Calculated properties

Pt4CuZn5 [P4/mmm, #123]; r2SCAN; unit cell volume (10 atoms) 138.4 Å³
K2PbSe2O8 [R-3m, #166]; MACE-MPA-0 (machine-learned potential); unit cell volume (hexagonal axes, 39 atoms) 640.0 Å³
NbTiB4 [P6/mmm, #191]; mBEEF; unit cell volume 52.60 Å³; number of formula units Z 1
MnCo [P4/mmm, #123]; r2SCAN; unit cell volume (Z = 8) 195.8 Å³
Cd2SSe [P3m1, #156]; LDA; unit cell volume 103.8 Å³; number of atoms in the cell 4; volume per atom 25.95 Å³
Sc3InGaN5 [Imm2]; PET-OMAD-S (machine-learned potential); unit cell volume 222.5 Å³; number of atoms in the cell 20
YAu2ZnAl2 [P-3m1]; r2SCAN; unit cell volume (Z = 1) 111.8 Å³
CaIn2PbBr6 [R3, #146]; r2SCAN; unit cell volume (hexagonal axes) 1109 Å³; number of formula units Z 3
Au2CdSiSeS2Te [Cm]; PBEsol (remark: doubtful: it relaxed to a cell whose proportions differ from the given one's by over 8%); unit cell volume 374.7 Å³; number of formula units Z 2
NiAs-type TiSe; PET-OMat-S (machine-learned potential); unit cell volume (4 atoms) 68.93 Å³
Mo4Cr [I4/m, #87]; SevenNet-l3i5 (machine-learned potential); unit cell volume 151.2 Å³; number of formula units Z 2; volume per atom 15.12 Å³
Se2O5 [P21/c]; r²SCAN+rVV10; unit cell volume 424.5 Å³; number of formula units Z 4; volume per atom 15.16 Å³
SnSi4C5 [Cm, #8]; PET-OMat-S (machine-learned potential); unit cell volume 229.9 Å³; number of atoms in the cell 20; volume per atom 11.50 Å³
Lu4B2O9 [P2_1/c, #14]; r2SCAN; unit cell volume 678.0 Å³; number of atoms in the cell 60; volume per atom 11.30 Å³
KScIn2I5Cl [P1, #1]; PBEsol; unit cell volume (Z = 1) 401.5 Å³
Au2ZnSnSeTe3 [Cm, #8]; MACE-MPA-0 (machine-learned potential); unit cell volume (16 atoms) 500.7 Å³
Ti2VRh3As3 [I-4m2, #119]; r2SCAN; unit cell volume (Z = 2) 298.3 Å³; volume per atom 16.57 Å³
RaSrAs2 [P-6m2, #187]; r²SCAN+rVV10; unit cell volume 140.0 Å³; number of atoms in the cell 4
CsAgCdSe2 [Cmme]; r²SCAN+rVV10; unit cell volume 603.6 Å³; number of formula units Z 4
AlB2-type TaB2; LAK; unit cell volume (3 atoms) 27.93 Å³
Tl2TaSCl5 [I4mm, #107]; rMS-RPBEl; unit cell volume 604.2 Å³; number of formula units Z 2
BaCaCd2O4 [P4/mmm, #123]; PBE; unit cell volume 132.9 Å³; number of formula units Z 1
Co2Si [Pnma, #62]; PBEsol; unit cell volume (12 atoms) 122.9 Å³; volume per atom 10.25 Å³
TaTiRu10 [Imm2, #44]; SevenNet-l3i5 (machine-learned potential); unit cell volume (24 atoms) 345.4 Å³; volume per atom 14.39 Å³